DFT results

chalcopyrite As2CdSn (space group I-42d, no. 122) by DFT (PBEsol) (remark: doubtful: differences from other cells or methods may come from unequal k-meshes, smearings or other settings) -> isotropically averaged linear thermal expansion coefficient (TEC) at 300 K 4.403 10⁻⁶/K, mean Gruneisen parameter ⟨γ⟩ (300 K) 0.513; vs experiment: linear thermal expansion coefficient = 4.7 10⁻⁶/K (300 K)